Simulation summary

intermetallic Ca4In5 (space group No. 194) by DFT (r2SCAN) => volume 30.0 Å³ per atom